Calculated properties

LiB6C (Immm, orthorhombic)
functional: r2SCAN, harmonic, at constant volume
C_V(298 K) from r2SCAN harmonic phonons: 89.6 J/(mol K)

CuP2O6 (C2/c, monoclinic)
functional: r2SCAN
C_v(50 K): 23.4 J/(mol K)
C_v(100 K): 57.6 J/(mol K)
C_v(200 K): 109.8 J/(mol K)
C_v(298 K): 142.2 J/(mol K)
C_v(600 K): 190.8 J/(mol K)
C_v(1000 K): 209.7 J/(mol K)

Zn2GeF8 (C2/m, monoclinic)
functional: r2SCAN
C_v(50 K): 40 J/(mol K)
C_v(100 K): 104 J/(mol K)
C_v(200 K): 188 J/(mol K)
C_v(298 K): 226 J/(mol K)
C_v(600 K): 260 J/(mol K)
C_v(1000 K): 270 J/(mol K)

Mg3Ag3In2 (Pmmn, orthorhombic)
functional: r2SCAN
energy above the convex hull: 37 meV/atom
cohesive energy E_c: 2.45 eV per atom
N(E_F): 0.22 per eV per atom
bare electronic specific heat coefficient γ: 4.16 mJ/(mol K²)
mass per unit volume: 6.68 g/cm³

Sc2TiRh3 (Cmmm)
functional: PBEsol+DMFT
electronic specific-heat coefficient γ: 12.180 mJ/(mol K²)

Mg6Pt5Cu (P2/m)
functional: r2SCAN
energy above the convex hull: 16 meV/atom
cohesive energy E_c: 4.33 eV per atom
N(E_F): 0.22 per eV per atom
bare electronic specific heat coefficient γ: 6.4 mJ/(mol K²)
mass per unit volume: 10.63 g/cm³
formation enthalpy with spin-orbit coupling: -0.750 eV per atom

a-Al0.57Hf0.43O0.69N0.69
functional: r2SCAN+rVV10
remark: a learned potential made the glass
phonon contribution to the entropy at 300 K: 1.98 k_B per atom
zero-point energy: 80.9 meV/atom

LaHg2 (P6/mmm, hexagonal)
functional: r2SCAN
energy above the convex hull: 0.0 meV/atom
cohesive energy E_c: 2.20 eV per atom
N(E_F): 0.70 per eV per atom
bare electronic specific heat coefficient γ: 4.92 mJ/(mol K²)
mass per unit volume: 11.26 g/cm³
formation enthalpy with spin-orbit coupling: -0.660 eV per atom

SrSbBr (P21/m, monoclinic)
functional: r2SCAN+rVV10
energy above the convex hull: 0.0 meV/atom
cohesive energy E_c: 3.73 eV per atom
N(E_F): 0.015 per eV per atom
bare electronic specific heat coefficient γ: 0.09 mJ/(mol K²)
mass per unit volume: 5.31 g/cm³
formation enthalpy with spin-orbit coupling: -1.654 eV per atom

Ti6WFe5 (Immm)
functional: r2SCAN
energy above the convex hull: 78 meV/atom
cohesive energy E_c: 5.07 eV per atom
N(E_F): 0.73 per eV per atom
bare electronic specific heat coefficient γ: 20.5 mJ/(mol K²)
mass per unit volume: 7.46 g/cm³
formation enthalpy with spin-orbit coupling: -0.119 eV per atom

Sr2GaSi3 (Fmmm)
functional: r2SCAN
energy above the convex hull: 30 meV/atom
cohesive energy E_c: 3.86 eV per atom
N(E_F): 0.44 per eV per atom
bare electronic specific heat coefficient γ: 6.18 mJ/(mol K²)
mass per unit volume: 3.94 g/cm³

layered hexagonal MgMoN2, under 12 GPa
functional: PET-OMAD-S (machine-learned potential)
third-law entropy at 298.15 K: 44.60 J/(mol K)

Zr3WMn8 (P1, triclinic)
functional: r2SCAN
energy above the convex hull: 79 meV/atom
cohesive energy E_c: 4.29 eV per atom
N(E_F): 0.65 per eV per atom
bare electronic specific heat coefficient γ: 18.5 mJ/(mol K²)
mass per unit volume: 7.90 g/cm³
formation enthalpy with spin-orbit coupling: -0.048 eV per atom

V5MnRu2 (I4/mmm, tetragonal)
functional: r2SCAN
energy above the convex hull: 35 meV/atom
cohesive energy E_c: 5.20 eV per atom
N(E_F): 0.57 per eV per atom
bare electronic specific heat coefficient γ: 10.72 mJ/(mol K²)
mass per unit volume: 8.20 g/cm³

a-SiO2-ZrO2-B2O3 (24.9 mol% ZrO2 and 3.6 mol% B2O3, balance SiO2)
functional: r2SCAN+rVV10
remark: a learned potential made the glass; the cells have voids
phonon contribution to the entropy at 300 K: 1.86 k_B per atom
zero-point energy: 97.3 meV/atom

VSnSe4 (C2/m), sheet, 1 layer
functional: PBEsol+DMFT
electronic specific-heat coefficient γ: 20.412 mJ/(mol K²)

Cs2LiScCl6 (R-3m, rhombohedral)
functional: r2SCAN+rVV10
C_v(50 K): 99 J/(mol K)
C_v(100 K): 171 J/(mol K)
C_v(200 K): 222 J/(mol K)
C_v(298 K): 236 J/(mol K)
C_v(600 K): 246 J/(mol K)
C_v(1000 K): 248 J/(mol K)

K2NiF4-type Sr2RuO4, bands: pbesol
functional: PBEsol+Gutzwiller
m*/m_band (Gutzwiller approximation): 1.11
T-linear electronic heat capacity coefficient per formula unit within the Gutzwiller approximation (GA): 10.8 mJ/(mol K²)
√⟨m_z²⟩ on the most magnetic site (DFT+Gutzwiller): 1.545 μ_B
experiment: Sommerfeld coefficient 38.99 mJ/(mol K²) (K2NiF4-type, specific heat)

La2Cu3AgAs4 (P-4m2)
functional: r2SCAN
energy above the convex hull: 78 meV/atom
cohesive energy E_c: 4.11 eV per atom
N(E_F): 0.13 per eV per atom
bare electronic specific heat coefficient γ: 3.2 mJ/(mol K²)
mass per unit volume: 7.54 g/cm³

La3BiTe2 (Cmmm, orthorhombic)
functional: r2SCAN+rVV10
energy above the convex hull: 0.0 meV/atom
cohesive energy E_c: 5.05 eV per atom
N(E_F): 0.52 per eV per atom
bare electronic specific heat coefficient γ: 7.32 mJ/(mol K²)
mass per unit volume: 7.05 g/cm³
formation enthalpy with spin-orbit coupling: -1.670 eV per atom

Cu2InGaO4 (C2/m, monoclinic)
functional: r2SCAN
lowest zone-center optical phonon frequency (negative if imaginary): 96.95 1/cm
average linear thermal expansion coefficient at 300 K: 5.171 10⁻⁶/K
heat-capacity-weighted average of the mode Grüneisen parameters at 300 K: 0.858
Cp (300 K): 158.32 J/(mol K)
third-law entropy at 298.15 K: 179.52 J/(mol K)

GdZnPO (R-3m, rhombohedral)
functional: r2SCAN
lattice vibrational entropy at 50 K: 9.6 J/(mol K)
lattice vibrational entropy at 100 K: 33.2 J/(mol K)
lattice vibrational entropy at 200 K: 77.6 J/(mol K)
lattice vibrational entropy at 298 K: 110.8 J/(mol K)
lattice vibrational entropy at 600 K: 175.6 J/(mol K)
lattice vibrational entropy at 1000 K: 225.6 J/(mol K)

Co3Pt4Ni (I4/mmm)
functional: PBEsol+DMFT
electronic specific-heat coefficient γ: 170.16 mJ/(mol K²)

Ni15CuSn4 (P4/mmm, tetragonal)
functional: r2SCAN
energy above the convex hull: 30 meV/atom
cohesive energy E_c: 4.41 eV per atom
N(E_F): 0.73 per eV per atom
bare electronic specific heat coefficient γ: 34.6 mJ/(mol K²)
mass per unit volume: 9.66 g/cm³
formation enthalpy with spin-orbit coupling: -0.077 eV per atom